* In2CuMnS4 (Amm2, orthorhombic): MACE-MPA-0 (machine-learned potential) (remark: without LO-TO splitting) top zone-centre optical mode 290 1/cm